crystal	symmetry	functional	remark	net moment [μB/formula unit]
AgZr2TeO8	#12	r2SCAN	-	0.00
Zn8In7BiP8S8	#160	B3LYP	-	0.00
lanthanum hafnium oxide	#36	HSE06	-	0.00
Hf4Al4C7	P-3m1	r2SCAN	-	0.00
Nb2Mn5AlB2	P4/mbm	r2SCAN	-	7.5
Sc5Ga3	#193	B3LYP	-	0.00
VNi2Si2	#139	WC	another spin order may be lower	0.97
RbBiAl2O6	#149	r2SCAN+rVV10	-	0.00
Sr2BiAlS5	Pnma	r2SCAN+rVV10	-	0.00
SrCo4B4	#86	r2SCAN	-	2.00
Na3(CO3)F	R-3c	r2SCAN+rVV10	-	0.00
Mn3FeCo4	P4/mmm	PBEsol	doubtful: a reported test of magnetic order or of stability may not show what is said of it	16.77
Ta5Nb3C4	#156	r2SCAN	-	0.00
MnV2O5	#15	r2SCAN+U	-	7.00
Sr5C2Te	#13	r2SCAN	the magnetic order is undecided	0.25
rubidium lead trifluoride	#161	LDA	-	0.00